First-principles data

1. Cs1 F6 Na2 Np1 [R3]: r2SCAN meta-GGA energy above hull 62 meV/atom, cohesive energy 4.62 eV/atom, density 5.10 g/cm³, formation energy with spin-orbit coupling -3.355 eV/atom
2. S1 Se1 Si4 Te2 Zr4 [I4mm]: DFT (PBEsol) transverse speed of sound in a polycrystal 3.342 km/s, elastic Debye temperature 409.7 K